formula; space group; method; result
rhombohedral ThOI; R-3m; r²SCAN+rVV10; "hole effective mass in the ab plane 1.6 m_0; m_h* (∥ c) 8.0 m_0"
orthorhombic NaB3H8; Pmmn; r²SCAN+rVV10; "effective hole mass parallel to b 1.4 m_0; a-axis hole effective mass 1.9 m_0; m_h* (∥ c) 5.0 m_0"
monoclinic thallium copper plutonium sulfide (Tl2Cu2PuS4); C2/m; r2SCAN; "effective hole mass parallel to b 0.82 m_0; m_h* (7° from a) 5.3 m_0; hole effective mass at 7 degrees from the direction perpendicular to the ab plane 16 m_0"
monoclinic rubidium cadmium titanium chloride (RbCdTiCl6); Cc; r²SCAN+U+rVV10; "effective hole mass parallel to b 4.3 m_0; a-axis hole effective mass 14 m_0"
monoclinic CaFe(SO4)2; C2/m; r²SCAN+U; "a-axis hole effective mass 6.2 m_0; effective hole mass parallel to b 18 m_0"
tetragonal LaYZn2As2O2; P4mm; r2SCAN; "hole effective mass in the ab plane 0.30 m_0; m_h* (∥ c) 1.8 m_0"
rhombohedral ordered Ba0.25Ca0.75Br2; R-3m; r²SCAN+rVV10; "hole effective mass in the ab plane 2.0 m_0; m_h* (∥ c) 0.69 m_0"
monoclinic SrLaCoMnO6; Cm; r²SCAN+U; "effective hole mass parallel to b 0.58 m_0; m_h* (∥ c) 0.74 m_0; hole effective mass along a* 47 m_0"